[PET-OMAD-S (machine-learned potential)] Y2O2Te (I4/mmm): cell volume (10 atoms) = 183.1 Å³, volume per atom = 18.31 Å³
[r2SCAN meta-GGA] Ba2Mo3O8 (barium molybdenum oxide) (C2/m, no. 12): unit cell volume (26 atoms) = 407.2 Å³
[r²SCAN+rVV10] LaPtBN (P4/nmm, no. 129): cell volume V = 114.8 Å³, number of formula units Z = 2, volume per atom = 14.35 Å³
[HSE06+D3] InAsS3 (Cmc21, no. 36): unit cell volume (20 atoms) = 414.2 Å³